First-principles data

r²SCAN+rVV10 run on NiPtZn2 (Pnma) finished: volume of the unit cell = 408.6 Å³, number of atoms in the cell = 32